Calculated properties

CoF3 (P4/mbm) by r²SCAN+U -> electrons per atom (filled shells, Co 3d) 6.6, band centre from the valence band top (filled shells, Co 3d) -4.29 eV, electrons per atom (filled shells, F 2p) 5.7, band centre from the valence band top (filled shells, F 2p) -2.16 eV
HgK2Rb2Sb2 (R-3m) by r²SCAN+rVV10 -> electrons per atom (filled shells, Sb 5s) 1.8, band centre from the valence band top (filled shells, Sb 5s) -7.99 eV, electrons per atom (filled shells, Sb 5p) 4.6, band centre from the valence band top (filled shells, Sb 5p) -0.74 eV
BaIrIn6 (P4/mmm) by r2SCAN meta-GGA -> electrons per atom (filled shells, Ba 5p) 5.9, band centre from the Fermi level (filled shells, Ba 5p) -13.97 eV, electrons per atom (filled shells, Ir 5d) 8.2, band centre from the Fermi level (filled shells, Ir 5d) -2.18 eV, electrons per atom (filled shells, In 5s) 1.1, band centre from the Fermi level (filled shells, In 5s) -5.73 eV
La2Cu3GaSn4 (P-4m2) by r2SCAN meta-GGA -> electrons per atom (filled shells, Sn 5p) 2.9, band centre from the Fermi level (filled shells, Sn 5p) -3.22 eV
Bi3La8Sb3 (C2) by r²SCAN+rVV10 -> electrons per atom (filled shells, La 5d) 2.2, band centre from the Fermi level (filled shells, La 5d) -2.05 eV, electrons per atom (filled shells, La 4f) 0.1, band centre from the Fermi level (filled shells, La 4f) -1.67 eV, electrons per atom (filled shells, Bi 6s) 1.6, band centre from the Fermi level (filled shells, Bi 6s) -10.91 eV
LaIrCuAl5 (Imm2) by r2SCAN meta-GGA -> electrons per atom (filled shells, La 5d) 2.2, band centre from the Fermi level (filled shells, La 5d) -2.47 eV, electrons per atom (filled shells, La 4f) 0.2, band centre from the Fermi level (filled shells, La 4f) -1.60 eV, electrons per atom (filled shells, Ir 5d) 8.2, band centre from the Fermi level (filled shells, Ir 5d) -3.42 eV
W4Pt5Cu (P4/mmm) by r2SCAN meta-GGA -> electrons per atom (filled shells, W 5d) 4.9, band centre from the Fermi level (filled shells, W 5d) -3.33 eV, electrons per atom (filled shells, Pt 5d) 8.8, band centre from the Fermi level (filled shells, Pt 5d) -4.48 eV, electrons per atom (filled shells, Cu 3d) 9.7, band centre from the Fermi level (filled shells, Cu 3d) -2.46 eV
In2PdSc (I4/mmm) by r2SCAN meta-GGA -> electrons per atom (filled shells, In 5p) 2.2, band centre from the Fermi level (filled shells, In 5p) -3.14 eV
Sn4AsTeSe2 (P2/m) by r²SCAN+rVV10 -> electrons per atom (filled shells, Sn 5s) 1.8, band centre from the Fermi level (filled shells, Sn 5s) -6.19 eV, electrons per atom (filled shells, Sn 5p) 1.9, electrons per atom (filled shells, As 4s) 1.7, band centre from the Fermi level (filled shells, As 4s) -10.56 eV, electrons per atom (filled shells, As 4p) 3.7
Ga2GeMnSr (P4/mmm) by r2SCAN meta-GGA -> electrons per atom (filled shells, Mn 3d) 5.9, band centre from the Fermi level (filled shells, Mn 3d) -2.81 eV, electrons per atom (filled shells, Ga 4s) 1.4, band centre from the Fermi level (filled shells, Ga 4s) -6.43 eV, electrons per atom (filled shells, Ga 4p) 2.2, band centre from the Fermi level (filled shells, Ga 4p) -2.89 eV
CuGeNb (P4/nmm) by r2SCAN meta-GGA -> electrons per atom (filled shells, Nb 4d) 4.4, band centre from the Fermi level (filled shells, Nb 4d) -2.60 eV, electrons per atom (filled shells, Cu 3d) 9.7, band centre from the Fermi level (filled shells, Cu 3d) -3.88 eV, electrons per atom (filled shells, Ge 4s) 1.3, band centre from the Fermi level (filled shells, Ge 4s) -10.07 eV
CaNiZn11 (C2/m) by r2SCAN meta-GGA -> electrons per atom (filled shells, Ni 3d) 9.1, band centre from the Fermi level (filled shells, Ni 3d) -1.85 eV, electrons per atom (filled shells, Zn 3d) 10, band centre from the Fermi level (filled shells, Zn 3d) -7.70 eV
Hf2MgPd9 (P4/mmm) by r2SCAN meta-GGA -> electrons per atom (filled shells, Hf 5d) 2.7, band centre from the Fermi level (filled shells, Hf 5d) -3.15 eV, electrons per atom (filled shells, Pd 4d) 9.3, band centre from the Fermi level (filled shells, Pd 4d) -2.86 eV
Lu5Sn3 (P6_3/mcm) by r2SCAN meta-GGA -> electrons per atom (filled shells, Lu 5d) 2.1, band centre from the Fermi level (filled shells, Lu 5d) -2.09 eV, electrons per atom (filled shells, Lu 4f) 14, band centre from the Fermi level (filled shells, Lu 4f) -5.32 eV, electrons per atom (filled shells, Sn 5s) 1.3, band centre from the Fermi level (filled shells, Sn 5s) -7.83 eV
PRh2Y (Cmcm) by r2SCAN meta-GGA -> electrons per atom (filled shells, Y 4d) 2.0, band centre from the Fermi level (filled shells, Y 4d) -2.99 eV, electrons per atom (filled shells, Rh 4d) 8.2, band centre from the Fermi level (filled shells, Rh 4d) -3.22 eV, electrons per atom (filled shells, P 3p) 3.5, band centre from the Fermi level (filled shells, P 3p) -5.41 eV
C16H11N3O2 (P-1) by r²SCAN+rVV10 -> electrons per atom (filled shells, C 2p) 2.7, band centre from the valence band top (filled shells, C 2p) -5.25 eV, electrons per atom (filled shells, H 1s) 0.7, band centre from the valence band top (filled shells, H 1s) -6.22 eV, electrons per atom (filled shells, O 2p) 4.5, band centre from the valence band top (filled shells, O 2p) -4.67 eV